formula & symmetry & method & perceptual lightness L* & a* & color parameter b* & CIE 1976 a,b chroma \\
\hline
SrCa3Ga2 & Pmc21 & r2SCAN meta-GGA & 80 & -4 & 1 & 4 \\